Computed values

r2SCAN run on PuK2O3 (C2/m, no. 12) finished: m(Pu) = 3.62 Bohr magnetons
r2SCAN run on AcKRb2F8 (I-4m2, no. 119) finished: m(F) = 0.26 Bohr magnetons
r2SCAN+U+rVV10 run on PdNi5Br12 (C2/m, no. 12) finished: m(Pd) = -1.13 Bohr magnetons
r2SCAN run on Zn2AuRu (P4/mmm, no. 123) finished: m(Ru) = 0.25 Bohr magnetons
r2SCAN+rVV10 run on CoYBr (P-3m1, no. 164) finished: m(Y) = -0.14 Bohr magnetons, m(Co) = 1.60 Bohr magnetons
r2SCAN run on Ga2CrSc6 (P-62m, no. 189) finished: m(Cr) = 3.41 Bohr magnetons, m(Ga) = 0.09 Bohr magnetons
r2SCAN run on Pt17Co12 (I-43m, no. 217) finished: m(Co) = 2.23 Bohr magnetons
r2SCAN run on Fe3B2 (Immm, no. 71) finished: m(B) = -0.08 Bohr magnetons
r2SCAN+rVV10 run on Cs2LiCdSb2 (Ibam) finished: m(Sb) = 0.10 Bohr magnetons
r2SCAN+U run on CoPdO4 (P21/c) finished: m(Co) = 0.28 Bohr magnetons, m(Pd) = 0.10 Bohr magnetons
r2SCAN run on Co3RhIr2 (P21/m) finished: m(Rh) = 0.67 Bohr magnetons
r2SCAN+U run on PuPbKBr6 (P4_2nm, no. 102) finished: m(Pu) = 4.82 Bohr magnetons